crystal  space group  method  remark  result
ThOS (thorium oxysulfide)  P4/nmm, #129  HSE06 + spin-orbit coupling  -  undoped conductivity over relaxation time (900 K) 3.3e-05 ×10¹⁸ per Ω m s
Y4TiO4Se4  C2/m, #12  r²SCAN + spin-orbit coupling  The undoped crystal's own electrons and holes change the coefficient by 10 μV/K or more up to 10¹⁸ per cm³ at 600 K and up to 10²⁰ at 900 K, and the second set's often at heavier doping and lower temperature too. Those values, of which some even have their sign reversed, hang on the gap, and on giving electrons and holes the same relaxation time. r2SCAN usually makes a gap too narrow. HSE06 gives these bands a gap of 1.18 eV  undoped conductivity over relaxation time (third, 300 K) 2e-06 ×10¹⁸ per Ω m s; undoped conductivity over relaxation time (third, 600 K) 0.0029 ×10¹⁸ per Ω m s; undoped conductivity over relaxation time (third, 900 K) 0.034 ×10¹⁸ per Ω m s
epsilon-silver vanadium oxide  C2/m, #12  r²SCAN + spin-orbit coupling  The undoped crystal's own electrons and holes change the coefficient by 10 μV/K or more up to 10¹⁸ per cm³ at 600 K and up to 10²⁰ at 900 K, and the second set's often at heavier doping and lower temperature too. Those values, of which some even have their sign reversed, hang on the gap, and on giving electrons and holes the same relaxation time. r2SCAN usually makes a gap too narrow. HSE06 gives these bands a gap of 1.87 eV  undoped conductivity over relaxation time (best conducting, 600 K) 0.017 ×10¹⁸ per Ω m s; undoped conductivity over relaxation time (best conducting, 900 K) 0.33 ×10¹⁸ per Ω m s; undoped conductivity over relaxation time (second, 600 K) 0.0025 ×10¹⁸ per Ω m s; undoped conductivity over relaxation time (second, 900 K) 0.033 ×10¹⁸ per Ω m s; undoped conductivity over relaxation time (third, 600 K) 0.00094 ×10¹⁸ per Ω m s; undoped conductivity over relaxation time (third, 900 K) 0.013 ×10¹⁸ per Ω m s
BaCuTeF  P4/nmm  r²SCAN + spin-orbit coupling  The undoped crystal's own electrons and holes change the coefficient by 10 μV/K or more up to 10¹⁸ per cm³ at 900 K, and the second set's often at heavier doping and lower temperature too. Those values hang on the gap, and on giving electrons and holes the same relaxation time. r2SCAN usually makes a gap too narrow. HSE06 gives these bands a gap of 1.72 eV  undoped conductivity over relaxation time (600 K) 0.00016 ×10¹⁸ per Ω m s; undoped conductivity over relaxation time (900 K) 0.0088 ×10¹⁸ per Ω m s
GeAs2Se4  R-3m  HSE06 + spin-orbit coupling  -  undoped conductivity over relaxation time (a, 600 K) 0.0090 ×10¹⁸ per Ω m s; undoped conductivity over relaxation time (a, 900 K) 0.21 ×10¹⁸ per Ω m s; undoped conductivity over relaxation time (c, 600 K) 0.0043 ×10¹⁸ per Ω m s; undoped conductivity over relaxation time (c, 900 K) 0.10 ×10¹⁸ per Ω m s
Ca2Sb  I4/mmm, #139  r²SCAN + spin-orbit coupling  The undoped crystal's own electrons and holes change the coefficient by 10 μV/K or more up to 10²⁰ per cm³ at 300 K, up to 10²¹ at 600 K and up to 10²¹ at 900 K, and the second set's often at heavier doping and lower temperature too. Those values, of which some even have their sign reversed, hang on the gap, and on giving electrons and holes the same relaxation time. r2SCAN usually makes a gap too narrow. HSE06 gives these bands a gap of 0.43 eV  undoped conductivity over relaxation time (a, 300 K) 1.1 ×10¹⁸ per Ω m s; undoped conductivity over relaxation time (a, 600 K) 5.6 ×10¹⁸ per Ω m s; undoped conductivity over relaxation time (a, 900 K) 11 ×10¹⁸ per Ω m s; undoped conductivity over relaxation time (c, 300 K) 0.28 ×10¹⁸ per Ω m s; undoped conductivity over relaxation time (c, 600 K) 0.96 ×10¹⁸ per Ω m s; undoped conductivity over relaxation time (c, 900 K) 1.5 ×10¹⁸ per Ω m s
NbRhSi  Pnma, #62  HSE06 + spin-orbit coupling  -  undoped conductivity over relaxation time (c, 300 K) 54 ×10¹⁸ per Ω m s; undoped conductivity over relaxation time (c, 600 K) 54 ×10¹⁸ per Ω m s; undoped conductivity over relaxation time (c, 900 K) 55 ×10¹⁸ per Ω m s
AgNbO3 (silver niobate)  Cmcm, #63  r²SCAN + spin-orbit coupling  The undoped crystal's own electrons and holes change the coefficient by 10 μV/K or more up to 10¹⁸ per cm³ at 900 K, and the second set's often at heavier doping and lower temperature too. Those values hang on the gap, and on giving electrons and holes the same relaxation time. r2SCAN usually makes a gap too narrow. HSE06 gives these bands a gap of 2.36 eV  undoped conductivity over relaxation time (900 K) 0.0055 ×10¹⁸ per Ω m s
Ba5Ti2N6  P-1, #2  r²SCAN + spin-orbit coupling  -  undoped conductivity over relaxation time (best conducting, 900 K) 0.00016 ×10¹⁸ per Ω m s; undoped conductivity over relaxation time (second, 900 K) 0.00014 ×10¹⁸ per Ω m s; undoped conductivity over relaxation time (third, 900 K) 6.1e-05 ×10¹⁸ per Ω m s
Cd2GeP4  Pnma, #62  r²SCAN + spin-orbit coupling  The undoped crystal's own electrons and holes change the coefficient by 10 μV/K or more up to 10¹⁸ per cm³ at 900 K, and the second set's often at heavier doping and lower temperature too. Those values hang on the gap, and on giving electrons and holes the same relaxation time. r2SCAN usually makes a gap too narrow. HSE06 gives these bands a gap of 1.26 eV  undoped conductivity over relaxation time (600 K) 0.0017 ×10¹⁸ per Ω m s; undoped conductivity over relaxation time (900 K) 0.051 ×10¹⁸ per Ω m s
γ-ZrNiH3  -  r²SCAN + spin-orbit coupling  The undoped crystal's own electrons and holes change the coefficient by 10 μV/K or more up to 10²¹ per cm³ at 300 K, up to 10²¹ at 600 K and up to 10²¹ at 900 K, and the second set's often at heavier doping and lower temperature too. Those values hang on the overlap, and on giving electrons and holes the same relaxation time. r2SCAN can close a real gap  undoped conductivity over relaxation time (300 K) 320 ×10¹⁸ per Ω m s; undoped conductivity over relaxation time (600 K) 320 ×10¹⁸ per Ω m s; undoped conductivity over relaxation time (900 K) 320 ×10¹⁸ per Ω m s
Ba2ZrTiN4  P4mm, #99  r²SCAN + spin-orbit coupling  The undoped crystal's own electrons and holes change the coefficient by 10 μV/K or more up to 10¹⁸ per cm³ at 900 K, and the second set's often at heavier doping and lower temperature too. Those values hang on the gap, and on giving electrons and holes the same relaxation time. r2SCAN usually makes a gap too narrow. HSE06 gives these bands a gap of 1.86 eV  undoped conductivity over relaxation time (a, 600 K) 0.00026 ×10¹⁸ per Ω m s; undoped conductivity over relaxation time (a, 900 K) 0.018 ×10¹⁸ per Ω m s
Bi2Ge3Se6  R3m, #160  HSE06 + spin-orbit coupling  -  undoped conductivity over relaxation time (300 K) 31 ×10¹⁸ per Ω m s; undoped conductivity over relaxation time (600 K) 32 ×10¹⁸ per Ω m s; undoped conductivity over relaxation time (900 K) 32 ×10¹⁸ per Ω m s
Na2PdH2  I4/mmm  HSE06 + spin-orbit coupling  -  undoped conductivity over relaxation time (a, 300 K) 62 ×10¹⁸ per Ω m s; undoped conductivity over relaxation time (a, 600 K) 66 ×10¹⁸ per Ω m s; undoped conductivity over relaxation time (a, 900 K) 74 ×10¹⁸ per Ω m s; undoped conductivity over relaxation time (c, 300 K) 4.5 ×10¹⁸ per Ω m s; undoped conductivity over relaxation time (c, 600 K) 4.5 ×10¹⁸ per Ω m s; undoped conductivity over relaxation time (c, 900 K) 4.7 ×10¹⁸ per Ω m s
beta-silver gallium oxide  -  r²SCAN + spin-orbit coupling  The undoped crystal's own electrons and holes change the coefficient by 10 μV/K or more up to 10¹⁹ per cm³ at 600 K and up to 10²⁰ at 900 K, and the second set's often at heavier doping and lower temperature too. Those values, of which some even have their sign reversed, hang on the gap, and on giving electrons and holes the same relaxation time. r2SCAN usually makes a gap too narrow. HSE06 gives these bands a gap of 1.78 eV; The holes are so heavy that they may hop rather than move in bands, which the calculation assumes  undoped conductivity over relaxation time (a, 600 K) 0.032 ×10¹⁸ per Ω m s; undoped conductivity over relaxation time (a, 900 K) 0.42 ×10¹⁸ per Ω m s; undoped conductivity over relaxation time (b, 600 K) 0.046 ×10¹⁸ per Ω m s; undoped conductivity over relaxation time (b, 900 K) 0.58 ×10¹⁸ per Ω m s; undoped conductivity over relaxation time (c, 600 K) 0.036 ×10¹⁸ per Ω m s; undoped conductivity over relaxation time (c, 900 K) 0.47 ×10¹⁸ per Ω m s
LaTiAsO2  Cmcm  HSE06 + spin-orbit coupling  -  undoped conductivity over relaxation time (300 K) 1.3 ×10¹⁸ per Ω m s; undoped conductivity over relaxation time (600 K) 4.7 ×10¹⁸ per Ω m s; undoped conductivity over relaxation time (900 K) 9.3 ×10¹⁸ per Ω m s